Calculated properties

Formula & Space group & System & Method & Remark & Result & experimental value \\
\hline
Na2CuF4 & P21/c & - & r2SCAN & - & phonon entropy at 50 K 11.2 J/(mol K); phonon entropy at 100 K 46.9 J/(mol K); phonon entropy at 200 K 121.1 J/(mol K); phonon entropy at 298 K 179.2 J/(mol K); phonon entropy at 600 K 292.6 J/(mol K); phonon entropy at 1000 K 379.4 J/(mol K) & - \\
MoPtAu & Cmmm & - & PBEsol+DMFT & - & coefficient of the T-linear term in the electronic heat capacity 5.682 mJ/(mol K²) & - \\
Cu$_{2}$MgGeTe$_{4}$ & I$\bar{4}$2m & - & r2SCAN+rVV10 & - & C$_{v}$(50 K) 80.8 J/(mol K); C$_{v}$(100 K) 142.4 J/(mol K); C$_{v}$(200 K) 180.8 J/(mol K); C$_{v}$(298 K) 190.4 J/(mol K); C$_{v}$(600 K) 197.6 J/(mol K); C$_{v}$(1000 K) 198.4 J/(mol K) & - \\
Zn$_{8}$As$_{5}$P & F$\bar{4}$3m & - & r2SCAN & - & E_above_hull 91 meV per atom; cohesive energy (E$_{coh}$) 2.25 eV/atom; DOS(E$_{F}$) 0.35 per eV per atom; bare electronic specific heat coefficient γ 11.6 mJ/(mol K²); mass per unit volume 5.45 g cm⁻³ & - \\
HfGeSi$_{2}$O$_{8}$ & Immm & - & PBEsol & - & lowest Γ-point phonon frequency excluding acoustic modes (imaginary reported as negative) 39.35 1/cm; ε$_{∞}$ (isotropic average) 4.216; directionally averaged linear coefficient of thermal expansion (CTE) at 300 K 4.409 10⁻⁶/K; Grüneisen constant γ at 300 K 1.117; molar heat capacity at constant pressure and 300 K 203.3 J/(mol K); S_298.15 167.9 J/(mol K) & - \\
CrFeGe & P-3m1 & - & r2SCAN & - & E_above_hull 62 meV per atom; cohesive energy (E$_{coh}$) 3.99 eV/atom; DOS(E$_{F}$) 0.53 per eV per atom; bare electronic specific heat coefficient γ 3.75 mJ/(mol K²); mass per unit volume 7.79 g cm⁻³ & - \\
RePCl9 & P-1 & - & r2SCAN+rVV10 & - & phonon entropy at 50 K 57 J/(mol K); phonon entropy at 100 K 141 J/(mol K); phonon entropy at 200 K 273 J/(mol K); phonon entropy at 298 K 365 J/(mol K); phonon entropy at 600 K 544 J/(mol K); phonon entropy at 1000 K 681 J/(mol K) & - \\
CoCN$_{2}$ & P6$_{3}$/mmc & -2% biaxial strain in the (0001) plane & PBEsol+DMFT & - & coefficient of the T-linear term in the electronic heat capacity 4.940 mJ/(mol K²) & - \\
NbMnRuRh & F$\bar{4}$3m & - & r2SCAN & - & E_above_hull 0.0 meV per atom; cohesive energy (E$_{coh}$) 5.78 eV/atom; DOS(E$_{F}$) 0.20 per eV per atom; bare electronic specific heat coefficient γ 1.88 mJ/(mol K²); mass per unit volume 9.78 g cm⁻³ & - \\
Mo$_{2}$CrRuN$_{4}$ & P$\bar{3}$m1 & - & PBEsol+DMFT & - & coefficient of the T-linear term in the electronic heat capacity 23.304 mJ/(mol K²) & - \\
CsAgCmSe$_{3}$ & Cmcm & - & r2SCAN+rVV10 & - & E_above_hull 58 meV per atom; cohesive energy (E$_{coh}$) 3.99 eV/atom; DOS(E$_{F}$) 0.57 per eV per atom; bare electronic specific heat coefficient γ 1.61 ×10⁻⁴ k_B/K per atom; mass per unit volume 6.64 g cm⁻³; total moment μ$_{tot}$ 6.01 μB per formula unit & - \\
TaMo3C2N2 & P3m1 & - & PBEsol+DMFT & - & coefficient of the T-linear term in the electronic heat capacity 5.736 mJ/(mol K²) & - \\
La$_{2}$Rh$_{3}$Si$_{5}$ & Ibam & - & r2SCAN & - & phonon entropy at 50 K 23 J/(mol K); phonon entropy at 100 K 86 J/(mol K); phonon entropy at 200 K 205 J/(mol K); phonon entropy at 298 K 291 J/(mol K); phonon entropy at 600 K 457 J/(mol K); phonon entropy at 1000 K 582 J/(mol K) & - \\
rhombohedral V$_{2}$O$_{3}$ & - & +1.12% shear strain between [0001] and [11-20] & PBEsol+DMFT & - & coefficient of the T-linear term in the electronic heat capacity 78.35 mJ/(mol K²) & - \\
MnTiVS4 & Cm & - & r2SCAN & - & E_above_hull 50 meV per atom; cohesive energy (E$_{coh}$) 4.80 eV/atom; DOS(E$_{F}$) 0.14 per eV per atom; bare electronic specific heat coefficient γ 2.31 mJ/(mol K²); mass per unit volume 3.79 g cm⁻³ & - \\
amorphous W$_{71}$Zr$_{29}$ & - & - & r2SCAN & a learned potential made the glass; some cells are partly ordered & Fermi-level density of states 0.80 per eV per atom; bare Sommerfeld coefficient 2.3 ×10⁻⁴ k_B/K per atom & - \\
Na3MoO4Cl & P4/nmm & - & r2SCAN & - & C$_{v}$(50 K) 45.0 J/(mol K); C$_{v}$(100 K) 107.1 J/(mol K); C$_{v}$(200 K) 162.0 J/(mol K); C$_{v}$(298 K) 184.5 J/(mol K); C$_{v}$(600 K) 210.6 J/(mol K); C$_{v}$(1000 K) 218.7 J/(mol K) & - \\
Ni$_{5}$Si & Cmmm & - & r2SCAN & - & C$_{v}$(50 K) 19.2 J/(mol K); C$_{v}$(100 K) 69.6 J/(mol K); C$_{v}$(200 K) 119.4 J/(mol K); C$_{v}$(298 K) 135.0 J/(mol K); C$_{v}$(600 K) 145.8 J/(mol K); C$_{v}$(1000 K) 148.2 J/(mol K) & - \\
MgRuAs & Pnma & - & r2SCAN & - & E_above_hull 56 meV per atom; cohesive energy (E$_{coh}$) 4.09 eV/atom; DOS(E$_{F}$) 0.44 per eV per atom; bare electronic specific heat coefficient γ 3.12 mJ/(mol K²); mass per unit volume 6.89 g cm⁻³ & - \\
AuF$_{5}$ & C2/c & - & r2SCAN+rVV10 & - & E_above_hull 85 meV per atom; cohesive energy (E$_{coh}$) 2.26 eV/atom; DOS(E$_{F}$) 0.47 per eV per atom; bare electronic specific heat coefficient γ 6.60 mJ/(mol K²); mass per unit volume 5.95 g cm⁻³; DFT+SOC formation energy -0.928 eV/atom & - \\
amorphous Fe$_{69}$B$_{7}$P$_{24}$ & - & - & r2SCAN & a learned potential made the glass & lattice vibrational entropy at 300 K 3.18 k_B per atom; vibrational zero-point energy 45.0 meV per atom & - \\
TiW5Cu2 & P-4m2 & - & PBEsol+DMFT & - & coefficient of the T-linear term in the electronic heat capacity 23.240 mJ/(mol K²) & - \\
alpha-Cs$_{2}$MoO$_{4}$ & - & - & r2SCAN & - & phonon entropy at 50 K 56.7 J/(mol K); phonon entropy at 100 K 116.9 J/(mol K); phonon entropy at 200 K 196.0 J/(mol K); phonon entropy at 298 K 249.9 J/(mol K); phonon entropy at 600 K 357.7 J/(mol K); phonon entropy at 1000 K 442.4 J/(mol K) & standard entropy = 248.4 J/(mol K) (rhombic, 298 K) \\
Rb$_{2}$Pb$_{4}$O$_{7}$ & P$\bar{1}$ & element: Rb & r2SCAN, harmonic & - & band-edge frequency ratio f$_{upper}$/f$_{lower}$ of the first phononic bandgap calculated with r2SCAN (1 if no gap exists) 1.06; zero-point energy (r2SCAN) 44.3 meV per atom; phonon entropy at 298 K calculated with r2SCAN 403 J/(mol K); rubidium phonon band centre ω$_{av}$ (r2SCAN) 88 1/cm; mean force constant of Rb (r2SCAN) 44 N/m; one-dimensional root-mean-square displacement of rubidium at 0 K from r2SCAN 0.0511 Å & - \\
Nb$_{12}$PtAu$_{3}$ & Pmmm & - & r2SCAN & - & E_above_hull 9 meV per atom; cohesive energy (E$_{coh}$) 6.03 eV/atom; DOS(E$_{F}$) 1.46 per eV per atom; bare electronic specific heat coefficient γ 55.2 mJ/(mol K²); mass per unit volume 11.18 g cm⁻³; DFT+SOC formation energy -0.239 eV/atom & - \\
LiBaAl$_{3}$N$_{4}$ & P4$_{2}$/m & - & a learned potential, harmonic, on a structure that the potential relaxed and DFT didn't & - & upper edge divided by lower edge of the lowest-frequency gap in the phonon spectrum computed with a machine-learning force field (1 without a gap) 1; E$_{ZP}$ (ML potential) 81.0 meV per atom; vibrational entropy at 298 K by a learned potential 133.2 J/(mol K) & - \\
K2NiF4-type Ca$_{2}$SiO$_{4}$ & - & - & r2SCAN, harmonic, at constant volume & - & C$_{V}$(298 K) from r2SCAN harmonic phonons 126.7 J/(mol K) & Ca2SiO4 (phase not stated): heat capacity = 128.8 J/(mol K) (single crystal, 298 K) \\
Mg$_{5}$Rh$_{4}$Cu & P4/mmm & - & r2SCAN & - & E_above_hull 24 meV per atom; cohesive energy (E$_{coh}$) 3.83 eV/atom; DOS(E$_{F}$) 0.39 per eV per atom; bare electronic specific heat coefficient γ 9.1 mJ/(mol K²); mass per unit volume 6.69 g cm⁻³ & - \\
Y$_{2}$Pt$_{3}$Al$_{9}$ & C2/c & - & r2SCAN & - & E_above_hull 41 meV per atom; cohesive energy (E$_{coh}$) 5.02 eV/atom; DOS(E$_{F}$) 0.25 per eV per atom; bare electronic specific heat coefficient γ 8.3 mJ/(mol K²); mass per unit volume 7.09 g cm⁻³; DFT+SOC formation energy -0.901 eV/atom & - \\
L12 MnZn$_{3}$ & - & - & r2SCAN & - & E_above_hull 0.0 meV per atom; cohesive energy (E$_{coh}$) 2.01 eV/atom; DOS(E$_{F}$) 0.37 per eV per atom; bare electronic specific heat coefficient γ 3.48 mJ/(mol K²); mass per unit volume 7.54 g cm⁻³ & - \\
Co$_{2}$PdTa$_{4}$Se$_{12}$ & C2/m & - & r2SCAN+rVV10 & - & E_above_hull 0.0 meV per atom; cohesive energy (E$_{coh}$) 4.99 eV/atom; DOS(E$_{F}$) 0.05 per eV per atom; bare electronic specific heat coefficient γ 2.5 mJ/(mol K²); mass per unit volume 7.75 g cm⁻³; DFT+SOC formation energy -0.769 eV/atom & - \\
BiScO4 & P2/c & - & r2SCAN+rVV10, harmonic & - & band-edge frequency ratio f$_{upper}$/f$_{lower}$ of the first phononic bandgap calculated with r2SCAN (1 if no gap exists) 1; zero-point energy (r2SCAN) 65.3 meV per atom; phonon entropy at 298 K calculated with r2SCAN 114.6 J/(mol K) & - \\